First-principles data

| crystal | symmetry | system | experimental value | theory | result |
|---|---|---|---|---|---|
| Hf2NiCu | Amm2 | - | - | PBE | theoretical density 11.84 g/cm³; decomposition energy (negative if stable) 42 meV atom⁻¹; cohesive energy E$_c$ 5.57 eV/atom; total DOS at the Fermi energy 1.02 per eV per atom |
| Dy2MgO2Cl4 | P-3m1 | - | - | rev-vdW-DF2 | theoretical density 4.71 g/cm³ |
| Lu3Y12Ni2 | I4/mmm | - | - | r2SCAN | theoretical density 5.65 g/cm³; decomposition energy (negative if stable) 125 meV atom⁻¹; cohesive energy E$_c$ 4.20 eV/atom; total DOS at the Fermi energy 0.84 per eV per atom |
| TlSbS2 | R-3m | - | TlSbS2 (weissbergite, P-1): density 6.1 g/cm³ (X-ray) | r2SCAN+rVV10 | theoretical density 6.36 g/cm³; decomposition energy (negative if stable) 45 meV atom⁻¹; cohesive energy E$_c$ 3.20 eV/atom |
| full-Heusler Pd$_2$DySb | - | - | - | PBE | theoretical density 10.43 g/cm³; decomposition energy (negative if stable) 81 meV atom⁻¹; total DOS at the Fermi energy 0.32 per eV per atom |
| triclinic Fe$_3$Ca$_2$O$_7$ | P$\bar{1}$ | - | - | r2SCAN | theoretical density 4.68 g/cm³; decomposition energy (negative if stable) 53 meV atom⁻¹; cohesive energy E$_c$ 5.33 eV/atom |
| CuBeP | F-43m | - | - | LAK | theoretical density 4.44 g/cm³ |
| AcBi2NiTcO9 | P21 | - | - | r2SCAN+U | theoretical density 8.15 g/cm³; decomposition energy (negative if stable) 31 meV atom⁻¹ |
| cubic Bi$_4$Pt$_3$La$_3$ | I$\bar{4}$3d | - | - | r2SCAN | theoretical density 11.41 g/cm³; decomposition energy (negative if stable) 27 meV atom⁻¹; cohesive energy E$_c$ 4.82 eV/atom; total DOS at the Fermi energy 0.79 per eV per atom |
| hexagonal GaPd$_2$Sb | P$\bar{6}$m2 | - | - | LDA | theoretical density 9.41 g/cm³; total DOS at the Fermi energy 0.45 per eV per atom |
| monoclinic Hf$_2$TeBr$_6$ | C2/m | without spin polarization | - | r2SCAN+rVV10 | theoretical density 5.58 g/cm³; cohesive energy E$_c$ 4.19 eV/atom |
| Cu3TaTe4 | P-43m | - | - | r2SCAN+D4 | theoretical density 7.06 g/cm³; decomposition energy (negative if stable) -76 meV atom⁻¹ |
| hexagonal AuIrHf | P6$_3$/mmc | - | - | PBE | theoretical density 17.61 g/cm³; cohesive energy E$_c$ 6.17 eV/atom; total DOS at the Fermi energy 0.54 per eV per atom |
| tetragonal Th$_2$LuSbO$_4$ | P4/mmm | - | - | r2SCAN | theoretical density 9.70 g/cm³; decomposition energy (negative if stable) 51 meV atom⁻¹; cohesive energy E$_c$ 7.16 eV/atom |
| rammelsbergite (nickel diarsenide) | Pnnm | - | density 7.1 g/cm³ (rammelsbergite, specific gravity) | r2SCAN | theoretical density 7.10 g/cm³; decomposition energy (negative if stable) -55 meV atom⁻¹; cohesive energy E$_c$ 3.74 eV/atom; total DOS at the Fermi energy 0.39 per eV per atom |
| rhombohedral Ca$_2$AsI | R$\bar{3}$m | - | - | r2SCAN+rVV10 | theoretical density 3.85 g/cm³; decomposition energy (negative if stable) -42 meV atom⁻¹; cohesive energy E$_c$ 3.89 eV/atom |